formula & space group & theory & remark & result \\
\hline
Rh2FeCr & No. 139 & r2SCAN meta-GGA & - & unit cell volume 105.9 Å³; number of formula units Z 2; volume per atom 13.24 Å³ \\
CuAsS & No. 60 & r2SCAN meta-GGA & - & unit cell volume (72 atoms) 1386 Å³; volume per atom 19.25 Å³ \\
Pb4MnNi3La2 & No. 115 & r2SCAN meta-GGA & not the ground state & unit cell volume (Z = 1) 224.9 Å³ \\
SrAg6O8 & Pm-3 & r2SCAN meta-GGA & - & unit cell volume (Z = 1) 207.4 Å³ \\